r2SCAN meta-GGA gives Ga3ZnBa4 [Pmm2] an E_hull of 31 meV atom⁻¹, a cohesive energy of 2.66 eV atom⁻¹, an electronic density of states at the Fermi level N(E_F) of 0.77 per eV per atom, a bare electronic specific heat coefficient γ of 14.48 mJ/(mol K²) and a D_calc of 4.95 g/cm3.

r2SCAN meta-GGA predicts that CrAl3 [I4/mmm] has an E_hull of 0.0 meV atom⁻¹, a cohesive energy of 3.77 eV atom⁻¹, an electronic density of states at the Fermi level N(E_F) of 0.27 per eV per atom, a bare electronic specific heat coefficient γ of 2.56 mJ/(mol K²) and a D_calc of 3.75 g/cm3.

r2SCAN meta-GGA gives AlFeNi2 [I4/mmm] an E_hull of 48 meV atom⁻¹, a cohesive energy of 4.74 eV atom⁻¹, an electronic density of states at the Fermi level N(E_F) of 1.02 per eV per atom, a bare electronic specific heat coefficient γ of 9.64 mJ/(mol K²) and a D_calc of 7.16 g/cm3.

r²SCAN+rVV10 gives Rb4AsBr [C2/c] an E_hull of 37 meV atom⁻¹, a cohesive energy of 2.22 eV atom⁻¹, an electronic density of states at the Fermi level N(E_F) of 0.04 per eV per atom, a bare electronic specific heat coefficient γ of 0.54 mJ/(mol K²) and a D_calc of 3.04 g/cm3.